SrCoGe [I41md] by DFT-r2SCAN -> conventional cell volume 273.5 Å³, number of atoms in the cell 12